trigonal Ba2MnO3 (space group P-3m1) by PBEsol => unit-cell volume 101.7 Å³, number of formula units Z 1, volume per atom 16.96 Å³